LiCu7P8N16 [I-4] | B3LYP | total magnetic moment per formula unit 0.00 μB
MnBi2O6 [P-31m] | DFT (r2SCAN) (remark: doubtful: the cell's symmetry or starting geometry may have kept it from a lower structure; other calculations of this phase find no net moment) | magnetic moment 2.92 μB per formula unit
Fe3Zr2Ge [P63/mmc] | DFT (PBE) | magnetic moment 3.98 μB/formula unit
NdCu2GeP [I4mm] | HSEsol (remark: another spin order may be lower) | magnetic moment per formula unit 3.09 μB
Sn5Te6 [R-3m] | DFT (r2SCAN) | magnetic moment per formula unit 0.00 μB
GaNiPd2 [P4/mmm] | PBEsol+SOC (remark: another spin order may be lower) | net magnetisation per formula unit 0.51 μB
Ag3PSe4 [C2] | r2SCAN+rVV10 | total magnetic moment 0.00 μB per formula unit
Pt3Ni2Ta4 [I4/mmm] | DFT (r2SCAN) | total magnetic moment 0.00 μB per formula unit
Sc15Cs7S18 [R-3] | r2SCAN+rVV10 (remark: the magnetic order is undecided) | net magnetic moment 0.86 μB/formula unit
Ni2O [Pn-3m] | r2SCAN+U | net moment per formula unit 0.00 μB
CdNd2O2Se2 [P42/nmc] | r2SCAN+rVV10 (remark: 4f moments left out) | magnetic moment 0.00 μB per formula unit
CaSr2Ba3O6 [Pmm2] | DFT (r2SCAN) | M_tot 0.00 μB per formula unit